Formula & Space group & Theory & Result \\
\hline
tetragonal Al₂Au₂Fe & I4/mmm & r2SCAN meta-GGA & unit-cell volume (10 atoms) 145.5 Å³ \\
Hf2S2SeTe & P3m1 & r2SCAN+rVV10 & unit cell volume 149.9 Å³; number of formula units Z 1 \\
B2 rhodium aluminide & Pm-3m & DFT-LDA & unit cell volume 25.64 Å³; number of atoms in the cell 2; volume per atom 12.82 Å³ \\
trigonal ZnMg₂P₂ & P3m1 & r2SCAN meta-GGA & unit-cell volume 91.45 Å³; number of formula units Z 1; volume per atom 18.29 Å³ \\
tetragonal Cu₂Ti₃ & I4/mmm & EAM (force field) & unit cell volume 154.4 Å³; number of formula units Z 2 \\
tetragonal Au₂NaCs & P4/mmm & PET-OMat-S (machine-learned potential) & unit cell volume 124.4 Å³; number of atoms in the cell 4 \\
orthorhombic C₃Si₅ & Cmm2 & SCAN & cell volume (16 atoms) 195.7 Å³ \\
cubic calcium titanium trioxide & Pm-3m & DFT (PBEsol) & unit cell volume (Z = 1) 56.92 Å³; volume per atom 11.38 Å³ \\
rhombohedral Ga₇AsSb₆ & R3m & PET-MAD-S 1.6 (machine-learned potential) & volume of the unit cell (hexagonal axes) 1177 Å³; number of formula units Z 3 \\
monoclinic Sc₄CNS₂ & P2/m & PET-OMat-S (machine-learned potential) & unit cell volume (Z = 1) 118.9 Å³ \\
monoclinic Sn₂Ga & C2/m & DFT-LDA & volume of the conventional unit cell (Z = 2) 140.1 Å³; volume per atom 23.36 Å³ \\
monoclinic Ga₄In₃SbAs₆ & Cm & GFN1-xTB (tight binding) & cell volume V 701.7 Å³; number of formula units Z 2; volume per atom 25.06 Å³ \\
orthorhombic In₂RhMg₈ & Immm & r2SCAN meta-GGA & volume of the conventional unit cell (22 atoms) 464.2 Å³ \\
triclinic HfSe₂Cl₂ & P-1 & HSE06+D3 & unit cell volume 256.0 Å³; number of atoms in the cell 10 \\
TiIr2In & P4/mmm & rMS-RPBEl & conventional cell volume 62.96 Å³; number of atoms in the cell 4; volume per atom 15.74 Å³ \\
rhombohedral Mn₄Ge₃Si & R3 & r2SCAN meta-GGA & volume of the conventional unit cell (hexagonal axes, 24 atoms) 315.8 Å³ \\
tetragonal BiGa₅P₄ & I-4 & r2SCAN+rVV10 & volume of the conventional unit cell 437.6 Å³; number of atoms in the cell 20; volume per atom 21.88 Å³ \\
wurtzite indium monoantimonide & - & PET-MAD-S 1.6 (machine-learned potential) & volume of the conventional unit cell (Z = 2) 139.8 Å³ \\
orthorhombic AlIn₄P₃Sb₂ & Imm2 & r2SCAN meta-GGA & unit cell volume 561.9 Å³; number of formula units Z 2 \\
face-centered cubic metallic silver & - & AM05 & unit-cell volume 66.62 Å³; number of atoms in the cell 4 \\
fcc elemental rhodium & - & mBEEF & unit cell volume 53.85 Å³; number of atoms in the cell 4; volume per atom 13.46 Å³ \\
orthorhombic Ti₃CBi & Cmcm & r2SCAN meta-GGA & unit cell volume 323.2 Å³; number of atoms in the cell 20 \\
rhombohedral magnesium hafnate & R3c & DFT-LDA & cell volume V (hexagonal axes) 330.3 Å³; number of formula units Z 6; volume per atom 11.01 Å³ \\
tetragonal Ga₂In & I4/mmm & DFT-LDA & volume of the conventional unit cell (Z = 2) 118.2 Å³; volume per atom 19.70 Å³ \\
antiperovskite Co₃MgC & Pm-3m & r2SCAN meta-GGA & cell volume (Z = 1) 53.45 Å³; volume per atom 10.69 Å³ \\
orthorhombic Al₄GaSb₅ & Imm2 & r2SCAN+rVV10 & volume of the unit cell 580.6 Å³; number of formula units Z 2 \\
trigonal Ge₄S₂Se₅Te & P3m1 & rVV10 & conventional cell volume 283.1 Å³; number of formula units Z 1; volume per atom 23.59 Å³ \\
cubic HfBa₆O₈ & Fm-3m & DFT-LDA & conventional cell volume (Z = 4) 1189 Å³; volume per atom 19.81 Å³ \\
wurtzite CdO & P63mc & PET-OMAD-S (machine-learned potential) & unit cell volume 64.72 Å³; number of atoms in the cell 4 \\
tetragonal Mn₂Ni₃Mg₅O₉ & P4/mmm & r2SCAN meta-GGA & unit-cell volume (Z = 1) 182.8 Å³ \\
bismuthinite (bismuth sulphide) & Pnma & OFR2 & volume of the conventional unit cell 496.6 Å³; number of atoms in the cell 20 \\
monoclinic Cu₃Si₅P₈ & C2 & r2SCAN meta-GGA & cell volume 568.6 Å³; number of atoms in the cell 32 \\